Calculated properties

AgPN2(301) surface (I-42d)
functional: r²SCAN+rVV10
remark: may be polar
surface energy per unit area: 2.0 J m-2

(001) Cl<sub>2</sub>Cu<sub>3</sub>O<sub>4</sub>Sr<sub>2</sub> surface (I4/mmm), terminated by a half-occupied layer of Cl, with Sr beneath
functional: r2SCAN
surface energy per unit area: 0.5 J m-2

(10-1) B<sub>10</sub>BeC<sub>4</sub> surface (C2)
functional: r2SCAN
surface energy per unit area: 2.4 J m-2

(10-1) As<sub>2</sub>BaIn<sub>2</sub> surface (P2/m), terminated by a half-occupied layer of Ba, with Ba beneath
functional: r²SCAN+rVV10
surface energy per unit area: 0.9 J m-2